Computed values

DFT-r2SCAN gives PdNi2La2 (P4/mbm) an absorption of a small sphere in water (400 to 700 nm) of 16 μm²/μm³ and an absorption of a small sphere in water (700 to 1350 nm) of 5.2 μm²/μm³.
r2SCAN + spin-orbit coupling gives positive charge carriers (holes) in 3R-AlCuO2 a highest power factor over relaxation time (300 K) of 67 ×10¹⁰ W/(m K² s), a highest power factor over relaxation time (600 K) of 95 ×10¹⁰ W/(m K² s) and a highest power factor over relaxation time (900 K) of 110 ×10¹⁰ W/(m K² s).
DFT-HSE06 gives a W-on-Nb substitution (W_Nb) in cation-ordered rock-salt NbLi3O4 an emission width at 300 K (hole capture at charge 0) of 0.78 eV.
r2SCAN+rVV10 gives La3MgAlSe7 (P63) a bulk over shear modulus of 2.02, a longitudinal sound speed of 4.00 km/s, a transverse sound speed of 2.19 km/s, a mean sound speed of 2.44 km/s, a Debye temperature of 246 K and a minimum lattice thermal conductivity of 0.53 W/(m K).